formula & space group & case & functional & result \\
\hline
tetragonal Sr$_6$Bi$_3$O$_2$ & I4/mmm & - & r2SCAN+rVV10 & ω$_{max}$ 327 1/cm; ⟨ω$_{ph}$⟩ 132 1/cm; θ$_D$ (from mean phonon frequency) 254 K; widest gap in the phonon density of states 46 1/cm; zero-point vibrational energy 24.6 meV/atom; c$_v$ at 298 K 0.221 kJ/(kg K) \\
monoclinic ZnCr$_5$Se$_8$ & C2/m & - & r2SCAN & largest atomic magnetic moment 3.36 μB; magnetisation μ$_{0M}$ 0.66 T; abs((N_↑ − N_↓)/(N_↑ + N_↓)) at E$_F$ 100 %; energetic preference for ferromagnetism over the lowest-lying alternative ordering 8 meV per magnetic atom \\
tetragonal SrAuSn$_2$Si & I4mm & - & r2SCAN & DOS near E$_F$ (about ±0.2 eV) 0.222 states/eV per atom \\
sulvanite-type Cu$_3$TaTe$_4$ & - & - & r2SCAN+rVV10 & K/μ 1.52; speed of longitudinal sound waves 3.16 km s⁻¹; speed of sound (transverse waves) 1.87 km s⁻¹; v$_m$ 2.07 km s⁻¹; θ$_{Debye}$ 209 K; minimum lattice thermal conductivity 0.44 W m-1 K-1 \\
cubic MgSc$_5$Se$_8$ & F$\bar{4}$3m & - & r2SCAN+rVV10 & distance between the nearest magnesium and selenium atoms 2.55 Å; distance between the nearest scandium and selenium atoms 2.56 Å \\
tetragonal Sc$_2$MgCSb & P4/mmm & - & r2SCAN & bare conduction-electron plasma energy E$_p$ 3.43 eV; smallest eigenvalue of the unscreened plasma frequency tensor 3.25 eV; first (lowest) plasmon energy 13.04 eV; opaque-surface solar absorptance α$_{sol}$ 58 %; visible light transmission (VLT) through a 10 nm film 36 %; width of the hyperbolic frequency range 0.00 eV \\
SrAgIn4 & Cmcm & - & r2SCAN & real part of the relative permittivity at 633 nm -19; imaginary part of the dielectric function at 633 nm 21 \\
Bi2MgF12 & P-1 & at 300 K & r2SCAN+rVV10 & κ$_{lat}$ 1.6 W m-1 K-1; lattice thermal conductivity without isotope scattering 1.6 W m-1 K-1; κ$_L$ at 100 nm grain size 1.3 W m-1 K-1; lattice thermal diffusivity 0.61 mm²/s; volumetric heat capacity at constant volume 2.61 MJ/(m³ K); heat-capacity-weighted anharmonic linewidth (% of frequency) 3.7 \\